At the r2SCAN+rVV10 level, Ni2MnCl6 [P-31m] shows a unit-cell volume (Z = 1) of 185.2 Å³.
According to hybrid DFT (HSE06), Cu2SnSeS2 [Cc] has a unit cell volume of 512.8 Å³, a number of formula units Z of 4 and a volume per atom of 21.37 Å³.
According to HSE06+D3, GdIn3 [Pm-3m] has a volume of the conventional unit cell (Z = 1) of 93.72 Å³.
At the MS-PBEl level, ScSi2 [Cmcm] shows a unit cell volume of 203.6 Å³, a number of formula units Z of 4 and a volume per atom of 16.97 Å³.